Simulation summary

When trigonal Li2GaO2F (P-3m1) is calculated with HSE06+BSE, the binding energy of the lowest Q = 0 exciton is 0.771 eV and the n(589 nm) with excitonic effects is 1.816.